Calculated properties

Q: What does r2SCAN give for Ca5YMg4 (Pmmm)?
A: The cell volume (20 atoms) is 653.2 Å³.

Task: estimate the r2SCAN-L result for Au3In2 (P-3m1).
Answer: cell volume 110.0 Å³, number of atoms in the cell 5 and volume per atom 21.99 Å³

Task: estimate the BEEF-vdW result for YLu3Ni16Cd4 (P-43m).
Answer: cell volume 349.0 Å³, number of formula units Z 1 and volume per atom 14.54 Å³

Q: What does SevenNet-0 (machine-learned potential) give for HgAsP (R3m) (remark: doubtful: it relaxed to a cell whose proportions differ from the given one's by over 8%)?
A: The cell volume (hexagonal axes, 9 atoms) is 250.9 Å³ and the volume per atom is 27.88 Å³.

Task: estimate the PBEsol result for TeMoO6 (P4/mbm).
Answer: cell volume (16 atoms) 205.7 Å³ and volume per atom 12.85 Å³

Q: What does r2SCAN give for Ca2LuCu4 (R-3m)?
A: The cell volume (hexagonal axes) is 475.6 Å³ and the number of formula units Z is 3.

Task: estimate the PBEsol result for Pt6CoNiSi8 (Cm).
Answer: cell volume (32 atoms) 451.0 Å³

Task: estimate the r2SCAN result for Au6Hg5 (P63/mcm).
Answer: cell volume 448.1 Å³ and number of atoms in the cell 22

Q: What does r2SCAN+rVV10 give for TaV4Ru3 (Im-3m)?
A: The cell volume is 218.9 Å³ and the number of formula units Z is 2.

Task: estimate the r2SCAN result for PdO2 (Pnnm).
Answer: cell volume 62.70 Å³, number of atoms in the cell 6 and volume per atom 10.45 Å³

Q: What does PBE0-1/3 give for Sn3Si2Ge (Imm2)?
A: The cell volume (12 atoms) is 325.2 Å³.

Task: estimate the r2SCAN result for ScIn2N3 (P-3m1).
Answer: cell volume (Z = 1) 73.20 Å³

Q: What does PET-MAD-S 1.6 (machine-learned potential) give for Rb2ZrClI4Br (I4mm)?
A: The cell volume is 718.2 Å³ and the number of formula units Z is 2.

Task: estimate the r2SCAN result for HfTa2Al4 (I4/mmm).
Answer: cell volume 241.3 Å³, number of formula units Z 2 and volume per atom 17.24 Å³

Task: estimate the EAM (force field) result for Fe4Co3Ni (P4/mmm).
Answer: cell volume 91.27 Å³ and number of atoms in the cell 8

Q: What does HSE06 give for Cu4Al3 (R3)?
A: The cell volume (hexagonal axes, 21 atoms) is 276.6 Å³.

Task: estimate the PET-OMAD-S (machine-learned potential) result for Mg2AlNb6C3 (Cm).
Answer: cell volume (24 atoms) 362.5 Å³

Q: What does MS0 give for MnCo2 (Fd-3m)?
A: The cell volume is 288.7 Å³ and the number of atoms in the cell is 24.

Task: estimate the HSE06 result for Zn8Pb (I4/mmm).
Answer: cell volume 311.2 Å³ and number of formula units Z 2

Task: estimate the r2SCAN result for W2Al5 (P4/mbm).
Answer: cell volume (14 atoms) 227.0 Å³

Task: estimate the r2SCAN result for V36Rh17SiC18 (P-6m2).
Answer: cell volume 817.9 Å³ and number of formula units Z 1

Q: What does PET-OMAD-S (machine-learned potential) give for TiZrGe (Cmcm)?
A: The cell volume is 214.1 Å³ and the number of formula units Z is 4.

Task: estimate the r2SCAN result for LiGdPb3Bi3 (R-3m).
Answer: cell volume (hexagonal axes, Z = 3) 700.1 Å³

Q: What does r2SCAN+rVV10 give for Cr2GeTe3 (P21/m)?
A: The cell volume is 1785 Å³ and the number of atoms in the cell is 72.

Task: estimate the r2SCAN result for In2Ga2N3As (P3m1).
Answer: cell volume 128.6 Å³ and number of formula units Z 1

Task: estimate the PET-MAD-S 1.6 (machine-learned potential) result for In2ZrCl6 (C2/m) (remark: doubtful).
Answer: cell volume (18 atoms) 526.5 Å³

Task: estimate the r2SCAN+rVV10 result for Cs4PoS (P4/mmm).
Answer: cell volume (Z = 1) 311.6 Å³

Task: estimate the r2SCAN+rVV10 result for Pt3Rh2Se10 (P-3m1).
Answer: cell volume 303.8 Å³, number of formula units Z 1 and volume per atom 20.25 Å³

Task: estimate the PBEsol result for Rh8FeCo (Cmmm).
Answer: cell volume (Z = 2) 259.9 Å³ and volume per atom 13.00 Å³

Task: estimate the LDA result for Ga2TeSe (R3m).
Answer: cell volume (hexagonal axes) 314.0 Å³ and number of atoms in the cell 12

Q: What does r2SCAN give for CeRh2As (Pnma)?
A: The cell volume (Z = 4) is 287.2 Å³.

Q: What does PBEsol give for LaIn (Cmcm)?
A: The cell volume (8 atoms) is 253.0 Å³.